We ran r²SCAN on LaAgZn₂Al (Imm2, no. 44) and found that its energy above hull is 49 meV/atom, its cohesive energy is 3.02 eV/atom, its states at Fermi level is 0.54 per eV per atom, its unenhanced Sommerfeld coefficient is 6.40 mJ/(mol K²) and its density is 6.55 g/cm³.
We ran PBEsol+DMFT on Sc₃NbCo₄ (P4/mmm, no. 123) (remark: doubtful: the result may owe much to the strain of another method's geometry) and found that its electronic heat capacity coefficient γ is 35.528 mJ/(mol K²).
When Y2CoIr3 (R-3m) is calculated with r²SCAN, the energy above hull is 0.0 meV/atom, the cohesive energy is 6.46 eV/atom, the states at Fermi level is 0.53 per eV per atom, the unenhanced Sommerfeld coefficient is 7.56 mJ/(mol K²), the density is 13.04 g/cm³ and the formation energy with spin-orbit coupling is -0.741 eV/atom.
We ran PBEsol+DMFT on Ni7Cu2 (P-62m) and found that its electronic heat capacity coefficient γ is 170.73 mJ/(mol K²).
We ran PBEsol+DMFT on ScCoPdAl (F-43m) and found that its electronic heat capacity coefficient γ is 10.004 mJ/(mol K²).
We ran r²SCAN on Y₂PtAl₆Si₄ (R-3m, no. 166) and found that its energy above hull is 0.0 meV/atom, its cohesive energy is 4.74 eV/atom, its states at Fermi level is 0.21 per eV per atom, its unenhanced Sommerfeld coefficient is 6.5 mJ/(mol K²), its density is 4.25 g/cm³ and its formation energy with spin-orbit coupling is -0.579 eV/atom.
We ran r²SCAN on Mg₂Ir₂AgZn₅ (P4/mbm, no. 127) and found that its energy above hull is 90 meV/atom, its cohesive energy is 3.02 eV/atom, its states at Fermi level is 0.22 per eV per atom, its unenhanced Sommerfeld coefficient is 5.1 mJ/(mol K²), its density is 8.96 g/cm³ and its formation energy with spin-orbit coupling is -0.224 eV/atom.
We ran r²SCAN on ScMgIr₂ (Fm-3m, no. 225) and found that its energy above hull is 10 meV/atom, its cohesive energy is 5.76 eV/atom, its states at Fermi level is 0.40 per eV per atom, its unenhanced Sommerfeld coefficient is 3.76 mJ/(mol K²), its density is 12.03 g/cm³ and its formation energy with spin-orbit coupling is -0.739 eV/atom.
We ran a learned potential, harmonic, at constant volume, without any electrons' part, on a structure that the potential relaxed and DFT didn't on Mn₃Co₈Si₅ (Pm-3m, no. 221) and found that its harmonic heat capacity at 298 K by a learned potential is 350 J/(mol K).
We ran PBEsol+DMFT on Y₃PdCd₂ (P4/mmm, no. 123) and found that its electronic heat capacity coefficient γ is 10.902 mJ/(mol K²).
When TiPt2Au (P4/mmm) is calculated with r²SCAN, the energy above hull is 65 meV/atom, the cohesive energy is 5.56 eV/atom, the states at Fermi level is 0.39 per eV per atom, the unenhanced Sommerfeld coefficient is 3.64 mJ/(mol K²), the density is 16.53 g/cm³ and the formation energy with spin-orbit coupling is -0.672 eV/atom.
When Pd₈Ge₂Te (C2/m, no. 12) is calculated with r²SCAN, the energy above hull is 9 meV/atom, the cohesive energy is 4.30 eV/atom, the states at Fermi level is 0.33 per eV per atom, the unenhanced Sommerfeld coefficient is 8.6 mJ/(mol K²), the density is 10.65 g/cm³ and the formation energy with spin-orbit coupling is -0.397 eV/atom.
We ran r²SCAN on calcite-type InBO3 (R-3c) and found that its vibrational entropy (50 K) is 3.5 J/(mol K), its vibrational entropy (100 K) is 17.0 J/(mol K), its vibrational entropy (200 K) is 48.5 J/(mol K), its vibrational entropy (298 K) is 76.5 J/(mol K), its vibrational entropy (600 K) is 142.0 J/(mol K) and its vibrational entropy (1000 K) is 199.0 J/(mol K).
When Sr2Cu3O5 (Cmmm) is calculated with PBEsol+DMFT, the electronic heat capacity coefficient γ is 10.41 mJ/(mol K²).
We ran r²SCAN, harmonic, at constant volume on MgB₂C₆ (P2₁/c, no. 14) and found that its harmonic heat capacity at 298 K by r2SCAN is 95.4 J/(mol K).
When Mo2SbSe2 (P21/m) is calculated with r²SCAN, the energy above hull is 46 meV/atom, the cohesive energy is 4.19 eV/atom, the states at Fermi level is 0.42 per eV per atom, the unenhanced Sommerfeld coefficient is 4.95 mJ/(mol K²), the density is 7.72 g/cm³ and the formation energy with spin-orbit coupling is -0.414 eV/atom.
When TlYbS2 (R-3m) is calculated with r²SCAN, the isochoric heat capacity (50 K) is 42.4 J/(mol K), the isochoric heat capacity (100 K) is 70.8 J/(mol K), the isochoric heat capacity (200 K) is 90.4 J/(mol K), the isochoric heat capacity (298 K) is 95.2 J/(mol K), the isochoric heat capacity (600 K) is 98.8 J/(mol K) and the isochoric heat capacity (1000 K) is 99.2 J/(mol K).
When Hf2Ni6Al (P-3m1) is calculated with r²SCAN, the energy above hull is 94 meV/atom, the cohesive energy is 5.38 eV/atom, the states at Fermi level is 0.43 per eV per atom, the unenhanced Sommerfeld coefficient is 9.09 mJ/(mol K²), the density is 10.39 g/cm³ and the formation energy with spin-orbit coupling is -0.462 eV/atom.
We ran PBEsol+DMFT on ScPd₅P (P4/mmm, no. 123) and found that its electronic heat capacity coefficient γ is 4.767 mJ/(mol K²).
We ran r²SCAN on Sr₃Au₆Ge₂Si (P-3m1, no. 164) and found that its energy above hull is 106 meV/atom, its cohesive energy is 3.74 eV/atom, its states at Fermi level is 0.36 per eV per atom, its unenhanced Sommerfeld coefficient is 10.2 mJ/(mol K²), its density is 9.02 g/cm³ and its formation energy with spin-orbit coupling is -0.544 eV/atom.
We ran PBEsol+DMFT on Hf₅NbC₃ (P31m, no. 157) and found that its electronic heat capacity coefficient γ is 17.442 mJ/(mol K²).
We ran PBEsol+DMFT on L12 PtNi₃ (Pm-3m, no. 221) (shear strain of +3.6% between the [110] and [001] directions) and found that its electronic heat capacity coefficient γ is 41.08 mJ/(mol K²).
We ran r²SCAN on Y₂Pt₃CuAl₄ (P-4m2, no. 115) and found that its energy above hull is 29 meV/atom, its cohesive energy is 5.39 eV/atom, its states at Fermi level is 0.62 per eV per atom, its unenhanced Sommerfeld coefficient is 14.7 mJ/(mol K²), its density is 8.58 g/cm³ and its formation energy with spin-orbit coupling is -1.028 eV/atom.
We ran r²SCAN+U on Ac₂MnCrO₆ (Cmmm, no. 65) and found that its energy above hull is 32 meV/atom, its states at Fermi level is 0.04 per eV per atom, its unenhanced Sommerfeld coefficient is 1.0 mJ/(mol K²), its density is 8.79 g/cm³ and its formation energy with spin-orbit coupling is -3.071 eV/atom.
When TiCuSn (P63mc) is calculated with r²SCAN, the heat capacity at constant pressure at 300 K is 72.3 J/(mol K), the specific heat at 300 K is 0.315 J/(g K) and the electrons part of heat capacity is 1.2 J/(mol K).
We ran r²SCAN on Sc₄RuAu₃ (P4/mmm, no. 123) and found that its energy above hull is 8 meV/atom, its cohesive energy is 4.91 eV/atom, its states at Fermi level is 0.56 per eV per atom, its unenhanced Sommerfeld coefficient is 10.56 mJ/(mol K²), its density is 9.76 g/cm³ and its formation energy with spin-orbit coupling is -0.848 eV/atom.
We ran r²SCAN on Cu2Ni3Se8 (C2/m) and found that its energy above hull is 44 meV/atom, its cohesive energy is 3.47 eV/atom, its states at Fermi level is 0.40 per eV per atom, its unenhanced Sommerfeld coefficient is 12.2 mJ/(mol K²) and its density is 6.44 g/cm³.
We ran r²SCAN on Mg₃Cu₄Al₂ (C2/m, no. 12) and found that its energy above hull is 0.0 meV/atom, its cohesive energy is 3.33 eV/atom, its states at Fermi level is 0.25 per eV per atom, its unenhanced Sommerfeld coefficient is 5.31 mJ/(mol K²) and its density is 4.71 g/cm³.
When WRuCoAl9 (R3) is calculated with PBEsol+DMFT, the electronic heat capacity coefficient γ is 47.12 mJ/(mol K²).
Experimentally, BN (F-43m) has a heat capacity of 15.79 J/(mol K) (c-BN, cubic, 298.15 K, adiabatic calorimetry). When BN (F-43m) is calculated with r²SCAN, harmonic, at constant volume, the harmonic heat capacity at 298 K by r2SCAN is 15.8 J/(mol K).
We ran PBEsol+DMFT on Mo₃PtGeSi₃ (P4mm, no. 99) and found that its electronic heat capacity coefficient γ is 12.784 mJ/(mol K²).
We ran r²SCAN on Sr₃Mn₂Cu₂P₄ (P-3m1, no. 164) and found that its energy above hull is 8 meV/atom, its cohesive energy is 3.98 eV/atom, its states at Fermi level is 0.05 per eV per atom, its unenhanced Sommerfeld coefficient is 1.3 mJ/(mol K²) and its density is 4.51 g/cm³.